A (112) slab of Fe8NbZr2Sc in P-4m2 was studied in r2SCAN+rVV10, where its surface energy per unit area equals 2.8 J m-2.
A (100) slab of Cu7Au3 in C2/m (6.6 Å film) was studied in HSEsol (remark: doubtful: it includes the strain energy of another functional's geometry), where its surface energy per unit area equals 1.5 J m-2.
Within HSE06, a (010) slab of AuNaSe2 in P2_1/c (4.2 Å film) is found to have a surface energy per unit area of 0.3 J m-2.
Within r2SCAN+rVV10, a (2-1-12) slab of Tl6SeS2 in P31m is found to have a surface energy per unit area of 0.3 J m-2.
A (101) slab of PtCo in I4_1/amd (10.0 Å film) was studied in SevenNet-l3i5 (machine-learned potential), where its surface energy per unit area equals 2.5 J m-2.
A (102) slab of Sn3Ge in Pmma was studied in r²SCAN, where its surface energy per unit area equals 0.7 J m-2.
Within HSE06, a (100) slab of Zr3SiN in Cmcm (3.4 Å film) (remark: doubtful: it includes the strain energy of another functional's geometry) is found to have a surface energy per unit area of 2.0 J m-2.
Within r²SCAN, the (102) surface of Zn2AuInTe4 in I-4 is found to have a surface energy per unit area of 0.3 J m-2.
Within r²SCAN, a (001) slab of stannite SnCdAg2S4 (remark: may be polar) is found to have a surface energy per unit area of 1.0 J m-2.
Within r2SCAN+rVV10, a (110) slab of CuRhMg2Sb2 in I-42d is found to have a surface energy per unit area of 1.2 J m-2.
Within r²SCAN, a (10-1) slab of CrVTiZrGe2 in P2_1/m is found to have a surface energy per unit area of 2.1 J m-2.
Within r2SCAN+rVV10, a (010) slab of Sc4Sb3Te in Cmmm is found to have a surface energy per unit area of 0.7 J m-2.